Computed values

r²SCAN gives strontium phosphide (Pnma) a net moment of 0.00 μB/formula unit. r²SCAN gives Pt3Ca4 (P4/mmm) a net moment of 0.00 μB/formula unit. r2SCAN+rVV10 gives CdSn2Sb2 (R-3m) a net moment of 0.00 μB/formula unit. r2SCAN+rVV10 predicts that SnHgAg2S4 (I-4) has a net moment of 0.00 μB/formula unit. mBEEF predicts that potassium hexabromoosmate (C2/m) (remark: other calculations of this phase find no net moment) has a net moment of 2.00 μB/formula unit. r²SCAN predicts that Zn2EuP2 (P-3m1) has a net moment of 7.00 μB/formula unit. r2SCAN+rVV10 gives gadolinium borate (Pnma) (remark: the magnetic order is undecided) a net moment of 0.00 μB/formula unit. r²SCAN predicts that magnesium aluminate (I-42m) has a net moment of 0.00 μB/formula unit. r²SCAN gives AlZr2Si (Amm2) a net moment of 0.00 μB/formula unit. r2SCANh gives MoW12Sc11O48 (P2/m) (remark: the magnetic order is undecided) a net moment of 15.00 μB/formula unit. r2SCAN+U predicts that Ba3V4O13 (C2/c) has a net moment of 0.00 μB/formula unit. HSE06 predicts that Pd2MnMg (R-3m) has a net moment of 0.00 μB/formula unit. r2SCAN+U gives Ba2AlCr2F11 (P32) a net moment of 0.00 μB/formula unit. PBEsol gives NbVO4 (P-421m) (remark: other calculations of this phase find no net moment) a net moment of 2.00 μB/formula unit. PBE gives Cr2MnP3 (P-3m1) (remark: another spin order may be lower) a net moment of 1.26 μB/formula unit. r²SCAN predicts that BaCr3O6 (C2/m) (remark: other calculations of this phase find no net moment) has a net moment of 8.0 μB/formula unit.